FeYB [No. 129], +1% (001) biaxial strain by PBEsol+DMFT => linear specific heat coefficient γ 11.064 mJ/(mol K²)
RhW [No. 51] by PBEsol+DMFT => linear specific heat coefficient γ 3.484 mJ/(mol K²)